First-principles data

Calculations on a-Si24.2Ba13.6O62.1 with r2SCAN+rVV10 (remark: a learned potential made the glass; this method failed its lab check; its conductivities tend to be low) yield a thermal conductivity at 100 K from Allen-Feldman theory of 0.313 W/(m K), a thermal conductivity at 150 K from Allen-Feldman theory of 0.398 W/(m K), a thermal conductivity at 200 K from Allen-Feldman theory of 0.457 W/(m K), a thermal conductivity at 250 K from Allen-Feldman theory of 0.501 W/(m K), a thermal conductivity at 400 K from Allen-Feldman theory of 0.580 W/(m K) and a thermal conductivity at 500 K from Allen-Feldman theory of 0.609 W/(m K). With r2SCAN+rVV10, we obtain for amorphous C73H27 at 2.521 g/cm³ (remark: a learned potential made the glass; the glass is under strong stress; this method failed its lab check; its conductivities tend to be low) a thermal conductivity at 600 K from Allen-Feldman theory of 2.45 W/(m K). With r2SCAN+rVV10, we obtain for a-Si14.4Ca14Al11.6O60.1 (remark: a learned potential made the glass; this method failed its lab check; its conductivities tend to be low) a thermal conductivity at 600 K from Allen-Feldman theory of 1.08 W/(m K). Calculations on amorphous silver-antimony-selenium (7 at.% Ag, 25 at.% Sb and 68 at.% Se) with r2SCAN+rVV10 (remark: a learned potential made the glass; this method failed its lab check; its conductivities tend to be low) yield a thermal conductivity at 600 K from Allen-Feldman theory of 0.172 W/(m K). Calculations on amorphous germanium-silicon-selenium (50 at.% Ge, 11 at.% Si and 39 at.% Se) with r2SCAN+rVV10 (remark: a learned potential made the glass; this method failed its lab check; its conductivities tend to be low) yield a thermal conductivity at 600 K from Allen-Feldman theory of 0.228 W/(m K). Calculations on amorphous germanium-tellurium-selenium (32 at.% Ge, 60 at.% Te and 8 at.% Se) with r2SCAN+rVV10 (remark: a learned potential made the glass; this method failed its lab check; its conductivities tend to be low) yield a thermal conductivity at 600 K from Allen-Feldman theory of 0.134 W/(m K). Calculations on amorphous C44Si36H20 at 2.317 g/cm³ with r2SCAN+rVV10 (remark: a learned potential made the glass; this method failed its lab check; its conductivities tend to be low) yield a thermal conductivity at 600 K from Allen-Feldman theory of 1.18 W/(m K). With r2SCAN+rVV10, we obtain for a-IGZO (Ga:In:Zn = 40:32:28) (remark: a learned potential made the glass; this method failed its lab check; its conductivities tend to be low) a thermal conductivity at 100 K from Allen-Feldman theory of 0.442 W/(m K), a thermal conductivity at 150 K from Allen-Feldman theory of 0.570 W/(m K), a thermal conductivity at 200 K from Allen-Feldman theory of 0.655 W/(m K), a thermal conductivity at 250 K from Allen-Feldman theory of 0.712 W/(m K), a thermal conductivity at 400 K from Allen-Feldman theory of 0.800 W/(m K) and a thermal conductivity at 500 K from Allen-Feldman theory of 0.827 W/(m K). With r2SCAN+rVV10, we obtain for amorphous germanium-arsenic-selenium (13 at.% Ge, 47 at.% As and 40 at.% Se) (remark: a learned potential made the glass; this method failed its lab check; its conductivities tend to be low) a thermal conductivity at 100 K from Allen-Feldman theory of 0.136 W/(m K), a thermal conductivity at 150 K from Allen-Feldman theory of 0.145 W/(m K), a thermal conductivity at 200 K from Allen-Feldman theory of 0.149 W/(m K), a thermal conductivity at 250 K from Allen-Feldman theory of 0.151 W/(m K), a thermal conductivity at 400 K from Allen-Feldman theory of 0.153 W/(m K) and a thermal conductivity at 500 K from Allen-Feldman theory of 0.154 W/(m K). With r2SCAN+rVV10, we obtain for a-Si26.4Al13O37.6N23.1 (remark: a learned potential made the glass; this method failed its lab check; its conductivities tend to be low) a thermal conductivity at 600 K from Allen-Feldman theory of 1.49 W/(m K). Calculations on a-Si23.7Al5.6Sr4.5Li3.8O62.3 with r2SCAN+rVV10 (remark: a learned potential made the glass; this method failed its lab check; its conductivities tend to be low) yield a thermal conductivity at 600 K from Allen-Feldman theory of 0.973 W/(m K). With r2SCAN+rVV10, we obtain for amorphous Zr47Hf29Y19Ti5 oxide (remark: a learned potential made the glass; this method failed its lab check; its conductivities tend to be low) a thermal conductivity at 600 K from Allen-Feldman theory of 1.10 W/(m K). Calculations on amorphous germanium-selenium (8 at.% Ge and 92 at.% Se) with r2SCAN+rVV10 (remark: a learned potential made the glass; this method failed its lab check; its conductivities tend to be low) yield a thermal conductivity at 600 K from Allen-Feldman theory of 0.131 W/(m K). With r2SCAN+rVV10, we obtain for amorphous Ti51Nb35Ta14 oxide (remark: a learned potential made the glass; this method failed its lab check; its conductivities tend to be low) a thermal conductivity at 100 K from Allen-Feldman theory of 0.426 W/(m K), a thermal conductivity at 150 K from Allen-Feldman theory of 0.604 W/(m K), a thermal conductivity at 200 K from Allen-Feldman theory of 0.732 W/(m K), a thermal conductivity at 250 K from Allen-Feldman theory of 0.825 W/(m K), a thermal conductivity at 400 K from Allen-Feldman theory of 0.980 W/(m K) and a thermal conductivity at 500 K from Allen-Feldman theory of 1.03 W/(m K). With r2SCAN+rVV10, we obtain for a-Al41.7Mg4.6O26.9N26.9 (remark: a learned potential made the glass; this method failed its lab check; its conductivities tend to be low) a thermal conductivity at 600 K from Allen-Feldman theory of 1.84 W/(m K). With r2SCAN+rVV10, we obtain for a-SiC0.37 (mass density 2.321 g cm⁻³) (remark: a learned potential made the glass; this method failed its lab check; its conductivities tend to be low) a thermal conductivity at 100 K from Allen-Feldman theory of 0.386 W/(m K), a thermal conductivity at 150 K from Allen-Feldman theory of 0.544 W/(m K), a thermal conductivity at 200 K from Allen-Feldman theory of 0.639 W/(m K), a thermal conductivity at 250 K from Allen-Feldman theory of 0.698 W/(m K), a thermal conductivity at 400 K from Allen-Feldman theory of 0.778 W/(m K) and a thermal conductivity at 500 K from Allen-Feldman theory of 0.800 W/(m K). Calculations on a-B0.611C0.084N0.305:H (5 at.% H, mass density 2.771 g cm⁻³) with r2SCAN+rVV10 (remark: a learned potential made the glass; this method failed its lab check; its conductivities tend to be low) yield a thermal conductivity at 100 K from Allen-Feldman theory of 0.463 W/(m K), a thermal conductivity at 150 K from Allen-Feldman theory of 0.869 W/(m K), a thermal conductivity at 200 K from Allen-Feldman theory of 1.27 W/(m K), a thermal conductivity at 250 K from Allen-Feldman theory of 1.62 W/(m K), a thermal conductivity at 400 K from Allen-Feldman theory of 2.33 W/(m K) and a thermal conductivity at 500 K from Allen-Feldman theory of 2.60 W/(m K). With r2SCAN+rVV10, we obtain for a-Si28.4Al7.6O55.7N8.3 (remark: a learned potential made the glass; the cells have voids; this method failed its lab check; its conductivities tend to be low) a thermal conductivity at 600 K from Allen-Feldman theory of 1.19 W/(m K). Calculations on a-IGZO (Ga:In:Zn = 34:33:33) with r2SCAN+rVV10 (remark: a learned potential made the glass; this method failed its lab check; its conductivities tend to be low) yield a thermal conductivity at 100 K from Allen-Feldman theory of 0.453 W/(m K), a thermal conductivity at 150 K from Allen-Feldman theory of 0.586 W/(m K), a thermal conductivity at 200 K from Allen-Feldman theory of 0.675 W/(m K), a thermal conductivity at 250 K from Allen-Feldman theory of 0.736 W/(m K), a thermal conductivity at 400 K from Allen-Feldman theory of 0.829 W/(m K) and a thermal conductivity at 500 K from Allen-Feldman theory of 0.856 W/(m K). Calculations on amorphous gallium-germanium-tellurium (22 at.% Ga, 25 at.% Ge and 53 at.% Te) with r2SCAN+rVV10 (remark: a learned potential made the glass; this method failed its lab check; its conductivities tend to be low) yield a thermal conductivity at 600 K from Allen-Feldman theory of 0.165 W/(m K). Calculations on amorphous germanium-antimony-tellurium (5 at.% Ge, 33 at.% Sb and 62 at.% Te) with r2SCAN+rVV10 (remark: a learned potential made the glass; this method failed its lab check; its conductivities tend to be low) yield a thermal conductivity at 100 K from Allen-Feldman theory of 0.149 W/(m K), a thermal conductivity at 150 K from Allen-Feldman theory of 0.155 W/(m K), a thermal conductivity at 200 K from Allen-Feldman theory of 0.158 W/(m K), a thermal conductivity at 250 K from Allen-Feldman theory of 0.159 W/(m K), a thermal conductivity at 400 K from Allen-Feldman theory of 0.160 W/(m K) and a thermal conductivity at 500 K from Allen-Feldman theory of 0.161 W/(m K). With r2SCAN+rVV10, we obtain for a-Ta17.2Al15.9O66.9 (remark: a learned potential made the glass; this method failed its lab check; its conductivities tend to be low) a thermal conductivity at 100 K from Allen-Feldman theory of 0.344 W/(m K), a thermal conductivity at 150 K from Allen-Feldman theory of 0.496 W/(m K), a thermal conductivity at 200 K from Allen-Feldman theory of 0.611 W/(m K), a thermal conductivity at 250 K from Allen-Feldman theory of 0.698 W/(m K), a thermal conductivity at 400 K from Allen-Feldman theory of 0.850 W/(m K) and a thermal conductivity at 500 K from Allen-Feldman theory of 0.901 W/(m K). With r2SCAN+rVV10, we obtain for amorphous B37H30N25C8 at 2.038 g/cm³ (remark: a learned potential made the glass; this method failed its lab check; its conductivities tend to be low) a thermal conductivity at 600 K from Allen-Feldman theory of 1.68 W/(m K). Calculations on amorphous gallium-germanium-tellurium (26 at.% Ga, 12 at.% Ge and 62 at.% Te) with r2SCAN+rVV10 (remark: a learned potential made the glass; this method failed its lab check; its conductivities tend to be low) yield a thermal conductivity at 100 K from Allen-Feldman theory of 0.132 W/(m K), a thermal conductivity at 150 K from Allen-Feldman theory of 0.138 W/(m K), a thermal conductivity at 200 K from Allen-Feldman theory of 0.141 W/(m K), a thermal conductivity at 250 K from Allen-Feldman theory of 0.142 W/(m K), a thermal conductivity at 400 K from Allen-Feldman theory of 0.143 W/(m K) and a thermal conductivity at 500 K from Allen-Feldman theory of 0.144 W/(m K). With r2SCAN+rVV10, we obtain for amorphous germanium-selenium-sulfur (48 at.% Ge, 5 at.% Se and 47 at.% S) (remark: a learned potential made the glass; this method failed its lab check; its conductivities tend to be low) a thermal conductivity at 600 K from Allen-Feldman theory of 0.253 W/(m K). With r2SCAN+rVV10, we obtain for a-Si23.1Ba15.4O61.5 (remark: a learned potential made the glass; this method failed its lab check; its conductivities tend to be low) a thermal conductivity at 600 K from Allen-Feldman theory of 0.600 W/(m K). With r2SCAN+rVV10, we obtain for a-Ta17.9Hf12.4O69.7 (remark: a learned potential made the glass; this method failed its lab check; its conductivities tend to be low) a thermal conductivity at 100 K from Allen-Feldman theory of 0.368 W/(m K), a thermal conductivity at 150 K from Allen-Feldman theory of 0.495 W/(m K), a thermal conductivity at 200 K from Allen-Feldman theory of 0.589 W/(m K), a thermal conductivity at 250 K from Allen-Feldman theory of 0.660 W/(m K), a thermal conductivity at 400 K from Allen-Feldman theory of 0.780 W/(m K) and a thermal conductivity at 500 K from Allen-Feldman theory of 0.820 W/(m K). Calculations on a-Zn16.3In11.4Hf7.3Ge5.7O59.3 with r2SCAN+rVV10 (remark: a learned potential made the glass; this method failed its lab check; its conductivities tend to be low) yield a thermal conductivity at 600 K from Allen-Feldman theory of 0.843 W/(m K). With r2SCAN+rVV10, we obtain for amorphous arsenic-selenium (6 at.% As and 94 at.% Se) (remark: a learned potential made the glass; this method failed its lab check; its conductivities tend to be low) a thermal conductivity at 600 K from Allen-Feldman theory of 0.138 W/(m K). Calculations on a-Nb16.2Ti8.6La7O68.2 with r2SCAN+rVV10 (remark: a learned potential made the glass; this method failed its lab check; its conductivities tend to be low) yield a thermal conductivity at 100 K from Allen-Feldman theory of 0.407 W/(m K), a thermal conductivity at 150 K from Allen-Feldman theory of 0.560 W/(m K), a thermal conductivity at 200 K from Allen-Feldman theory of 0.670 W/(m K), a thermal conductivity at 250 K from Allen-Feldman theory of 0.749 W/(m K), a thermal conductivity at 400 K from Allen-Feldman theory of 0.882 W/(m K) and a thermal conductivity at 500 K from Allen-Feldman theory of 0.925 W/(m K). With r2SCAN+rVV10, we obtain for a-Si25.7Al6.3Mg5.5Ca4.6O31.8N26.1 (remark: a learned potential made the glass; this method failed its lab check; its conductivities tend to be low) a thermal conductivity at 600 K from Allen-Feldman theory of 1.32 W/(m K). Calculations on amorphous Sb60Te40 with r2SCAN+rVV10 (remark: a learned potential made the glass; this method failed its lab check; its conductivities tend to be low) yield a thermal conductivity at 600 K from Allen-Feldman theory of 0.168 W/(m K).